ZnPdO3 (R-3) by DFT-r2SCAN => bulk modulus B$_{0}$ 184 GPa
Ta$_{3}$TiS$_{6}$ (P6$_{3}$22) by DFT-r2SCAN => bulk modulus B$_{0}$ 102 GPa